We ran r2SCAN on monoclinic Dy4B6O15 (C2/c, no. 15) and found that its isochoric heat capacity (50 K) is 50 J/(mol K), its isochoric heat capacity (100 K) is 130 J/(mol K), its isochoric heat capacity (200 K) is 262 J/(mol K), its isochoric heat capacity (298 K) is 365 J/(mol K), its isochoric heat capacity (600 K) is 522 J/(mol K) and its isochoric heat capacity (1000 K) is 582 J/(mol K).
We ran r2SCAN on trigonal Cu2CeKP2 (P-3m1, no. 164) and found that its energy above hull is 0.0 meV/atom, its cohesive energy is 4.06 eV/atom, its states at Fermi level is 0.29 per eV per atom, its unenhanced Sommerfeld coefficient is 4.14 mJ/(mol K²) and its density is 4.85 g/cm³.
When tetragonal ZnCaSr2N (P4/mmm, no. 123) is calculated with r²SCAN+rVV10, the energy above hull is 79 meV/atom, the cohesive energy is 3.01 eV/atom, the states at Fermi level is 0.36 per eV per atom, the unenhanced Sommerfeld coefficient is 4.25 mJ/(mol K²) and the density is 3.70 g/cm³.
We ran r²SCAN+U on orthorhombic Cr2Ca3O7 (Cmc21, no. 36) and found that its isochoric heat capacity (50 K) is 25 J/(mol K), its isochoric heat capacity (100 K) is 89 J/(mol K), its isochoric heat capacity (200 K) is 185 J/(mol K), its isochoric heat capacity (298 K) is 233 J/(mol K), its isochoric heat capacity (600 K) is 280 J/(mol K) and its isochoric heat capacity (1000 K) is 292 J/(mol K).
When rhombohedral Mo15Cs2S19 (R-3c, no. 167) is calculated with r2SCAN, the energy above hull is 19 meV/atom, the cohesive energy is 4.83 eV/atom, the states at Fermi level is 0.40 per eV per atom, the unenhanced Sommerfeld coefficient is 33.5 mJ/(mol K²) and the density is 5.12 g/cm³.
We ran r2SCAN on Ba2MnPt4Sb3 (P-4m2) and found that its energy above hull is 62 meV/atom, its cohesive energy is 4.63 eV/atom, its states at Fermi level is 0.43 per eV per atom, its unenhanced Sommerfeld coefficient is 10.0 mJ/(mol K²), its density is 10.38 g/cm³ and its formation energy with spin-orbit coupling is -0.835 eV/atom.
When orthorhombic RhNiCoV (Pmmm, no. 47) is calculated with r2SCAN, the energy above hull is 13 meV/atom, the cohesive energy is 5.12 eV/atom, the states at Fermi level is 0.44 per eV per atom, the unenhanced Sommerfeld coefficient is 4.16 mJ/(mol K²) and the density is 9.45 g/cm³.
We ran r²SCAN, quasi-harmonic to first order, at constant pressure, with the electrons' part, if any on monoclinic Ir2Ca2Si2B (C2/m, no. 12) and found that its heat capacity at constant pressure at 300 K by r2SCAN is 152.6 J/(mol K).